Calculated properties

formula; space group; theory; result
rhombohedral PbZnPAs; R3m; PET-OMAD-S (machine-learned potential); "volume of the conventional unit cell (hexagonal axes) 295.7 Å³; number of atoms in the cell 12"
monoclinic In4PAs2Sb; Cm; r2SCAN meta-GGA; "unit-cell volume 470.1 Å³; number of formula units Z 2; volume per atom 29.38 Å³"
cubic ScF3; -; r2SCANh; conventional cell volume (4 atoms) 65.16 Å³
cubic GaAgK2F6; Fm-3m; WC; "volume of the conventional unit cell 621.0 Å³; number of formula units Z 4"
Cs2Rb3KTa2O8; R3; r2SCAN meta-GGA; "unit cell volume (hexagonal axes) 3417 Å³; number of formula units Z 9"
monoclinic CuBaS3; P21; r2SCAN meta-GGA; "cell volume 245.0 Å³; number of formula units Z 2"
tetragonal PbInZn4Hf6; I4/mmm; vdW-DF2; "unit cell volume 504.4 Å³; number of atoms in the cell 24; volume per atom 21.02 Å³"
rhombohedral GaInAg2Sc4; R-3m; r2SCAN meta-GGA; "cell volume V (hexagonal axes) 487.7 Å³; number of atoms in the cell 24"
hexagonal ZnCd2S3; P63mc; HSE06 hybrid DFT; "unit cell volume 283.4 Å³; number of formula units Z 2"
hexagonal GaN; -; GGA-PBEsol; "unit cell volume 45.53 Å³; number of atoms in the cell 4; volume per atom 11.38 Å³"
trigonal ZrAgKF6; P312; HSE06 hybrid DFT; "unit-cell volume 172.5 Å³; number of atoms in the cell 9; volume per atom 19.16 Å³"
hexagonal CuCo; P-6m2; DFT-LDA; volume of the conventional unit cell (2 atoms) 21.34 Å³